Simulation summary

compound; space group; theory; result
ZrInN2; P4/mmm; DFT-PBE; "cell volume V 51.50 Å³; number of formula units Z 1"
YPo; Fm-3m; DFT-r2SCAN; unit cell volume (Z = 4) 254.4 Å³
c-boron nitride; -; DFT-PBE; "unit-cell volume 47.63 Å³; number of atoms in the cell 8"
NiZrGe half-Heusler; -; DFT (LDA); conventional cell volume (12 atoms) 191.3 Å³
NiPtAl; Pnma; DFT-PBEsol; unit cell volume (12 atoms) 154.7 Å³
HgSbP; P3m1; rev-vdW-DF2; "volume of the unit cell 74.88 Å³; number of formula units Z 1; volume per atom 24.96 Å³"
Nb2Mg2O7; C2/m; DFT-r2SCAN; "cell volume (22 atoms) 296.8 Å³; volume per atom 13.49 Å³"
LaKSiS4; P21/m; vdW-DF-C09; unit cell volume (Z = 2) 341.5 Å³
Pt2ZrS2Se4; P3m1; vdW-DF2; cell volume V (9 atoms) 224.2 Å³
NbSc3P2; Pmc21; DFT-r2SCAN; "volume of the unit cell (Z = 2) 214.0 Å³; volume per atom 17.83 Å³"
Al3Pt; P4/mmm; DFT-PBEsol; unit-cell volume (Z = 1) 61.20 Å³
AuCd15O8Te8; P1; DFT-r2SCAN; "conventional cell volume (Z = 1) 764.8 Å³; volume per atom 23.90 Å³"
face-centered cubic elemental potassium; -; DFT-PBE; cell volume V (4 atoms) 295.6 Å³
K2CuCrF6; Fm-3m; r²SCAN+U; "unit cell volume 543.2 Å³; number of formula units Z 4"
WZnMgCaO6; R3; DFT-HSE06; "unit cell volume (hexagonal axes) 348.3 Å³; number of atoms in the cell 30; volume per atom 11.61 Å³"
Sc4SiGeS2; Cmmm; DFT-PBEsol; "cell volume 296.9 Å³; number of formula units Z 2; volume per atom 18.56 Å³"